First-principles data

Formula  Space group  System  Functional  Mean atomic volume [Å³ per atom]
Cs2EuI2Cl2  I4/mmm  -  r2SCAN+rVV10  42
InMg2NaSe3S  Cm  -  HSE06  27
Y16Hf4N20Br  P-4  no spin  r2SCAN  15
HgTlInSnI4  Cm  -  PBEsol  36